DFT results

1. monoclinic TaO5As (P2_1/c): r²SCAN magnetic moment 0.00 μB/formula unit
2. rhombohedral Cu3O2 (R-3m): r²SCAN magnetic moment 0.96 μB/formula unit
3. Ni5Ir6 (P-1): r²SCAN (remark: the magnetic order is undecided) magnetic moment 2.80 μB/formula unit
4. rhombohedral RhOsSr2O6 (R-3): HSE06 (remark: another spin order may be lower) magnetic moment 3.0 μB/formula unit
5. trigonal PtSeS (P3m1): r2SCAN+D4 magnetic moment 0.00 μB/formula unit
6. orthorhombic cupric hypophosphite (Pbca): r2SCAN+rVV10 (remark: the magnetic order is undecided) magnetic moment 0.00 μB/formula unit
7. rhombohedral Ag7PO4Te2 (R3): HSE06 magnetic moment 0.00 μB/formula unit
8. tetragonal Be3Cu2Se4 (P-4m2): r²SCAN magnetic moment 0.00 μB/formula unit
9. tetragonal RuRbCsCl4Br2 (I-4m2): rMS-RPBEl (remark: another spin order may be lower) magnetic moment 2.00 μB/formula unit
10. tetragonal GaLaLi2S4 (I-42m): r²SCAN magnetic moment 0.00 μB/formula unit
11. hexagonal Ir15Os4Mo5 (P-6m2): r²SCAN magnetic moment 0.00 μB/formula unit
12. monoclinic Ag4FeV7O16 (Pm): PBE+U (remark: another spin order may be lower) magnetic moment 15.01 μB/formula unit
13. monoclinic CoBa2O4 (P2_1/c): r2SCAN+U magnetic moment 0.00 μB/formula unit
14. trigonal V2W2STe7 (P3m1): LDA (remark: another spin order may be lower) magnetic moment 1.50 μB/formula unit
15. tetragonal NiNpAsN (P4/nmm): r²SCAN magnetic moment 0.00 μB/formula unit
16. trigonal VHfBr6 (P-31m): PBEsol+SOC magnetic moment 0.00 μB/formula unit